Computed values

Within PET-MAD-S 1.6 (machine-learned potential), Ag2Bi2Se3S (Imm2, #44) is found to have a cell volume of 390.7 Å³ and a number of formula units Z of 2.

Within DFT-PBE, In5GaAs4N2 (P1, #1) is found to have a unit cell volume (12 atoms) of 279.0 Å³.

CoNiGe2 (P2_1/m, #11) was studied in PET-OMat-S (machine-learned potential), where its cell volume V equals 104.7 Å³ and its number of formula units Z equals 2.

BiSnO2I (Cmcm, #63) was studied in DFT-HSE06, where its unit cell volume equals 431.4 Å³ and its number of atoms in the cell equals 20.

SnGeSe2 (P4/mmm, #123) was studied in DFT-PBEsol, where its unit cell volume equals 96.17 Å³, its number of formula units Z equals 1 and its volume per atom equals 24.04 Å³.

Within DFT-PBEsol, Hf3MoC3N (Amm2) is found to have a unit cell volume (Z = 2) of 183.5 Å³.

MoReSi (P-62m, #189) was studied in PET-OMAD-S (machine-learned potential), where its unit cell volume equals 125.5 Å³, its number of atoms in the cell equals 9 and its volume per atom equals 13.95 Å³.

Within DFT (LDA), AuIn2BiSe2 (I-4m2, #119) is found to have a volume of the unit cell (12 atoms) of 363.3 Å³ and a volume per atom of 30.27 Å³.

BaMgP2Se6 (P312, #149) was studied in PBE+D3, where its cell volume V equals 286.7 Å³ and its number of formula units Z equals 1.

cubic caesium lead iodide was studied in MACE-MPA-0 (machine-learned potential), where its unit cell volume (Z = 1) equals 263.4 Å³.

Within PBE+D3, In5AlN2Sb4 (Pm, #6) is found to have a conventional cell volume of 322.0 Å³ and a number of atoms in the cell of 12.

Within SevenNet-0 (machine-learned potential), TiMoRh3Co3 (P-4m2, #115) is found to have a volume of the unit cell of 105.6 Å³, a number of atoms in the cell of 8 and a volume per atom of 13.20 Å³.

Within PET-MAD-S 1.6 (machine-learned potential), LiIn3 (Pm-3m) is found to have a cell volume (4 atoms) of 91.26 Å³.

Within PET-OMat-S (machine-learned potential), AgCu (Pm-3m, #221) is found to have a cell volume (Z = 1) of 29.62 Å³.

FrAuSe (Cmcm, #63) was studied in DFT-HSE06, where its volume of the conventional unit cell equals 479.2 Å³, its number of formula units Z equals 4 and its volume per atom equals 39.93 Å³.

pyrite-type manganese diselenide (Pa-3, #205) was studied in SCAN, where its unit-cell volume (12 atoms) equals 260.4 Å³.

Within vdW-DF3-opt1, LaY3Fe4C4 (I4mm) is found to have a unit cell volume (24 atoms) of 358.7 Å³ and a volume per atom of 14.95 Å³.

Within mBEEF, LuAl2 (P6/mmm, #191) is found to have a cell volume V (3 atoms) of 57.55 Å³.

InGaPSb (Pm) was studied in PET-OMAD-S (machine-learned potential), where its unit cell volume equals 213.9 Å³, its number of atoms in the cell equals 8 and its volume per atom equals 26.74 Å³.

Within PET-MAD (a learned potential that was trained on r²SCAN), at its own relaxed structure and not DFT's, Pd2HfIn (Fm-3m, #225) is found to have a conventional cell volume of 280.2 Å³ and a number of atoms in the cell of 16.

Within MS2, AgInSiSe4 (I-4, #82) is found to have a cell volume V (Z = 2) of 358.9 Å³.

Within PET-MAD-S 1.6 (machine-learned potential), ZrNb4C2N3 (R3m, #160) is found to have a conventional cell volume (hexagonal axes) of 341.6 Å³ and a number of formula units Z of 3.

Within DFT-r2SCAN, HgAuO2 (P-1) is found to have a volume of the conventional unit cell of 120.6 Å³, a number of atoms in the cell of 8 and a volume per atom of 15.08 Å³.

WAs2O7 (P2_1, #4) was studied in r²SCAN+U, where its volume of the conventional unit cell equals 306.6 Å³ and its number of atoms in the cell equals 20.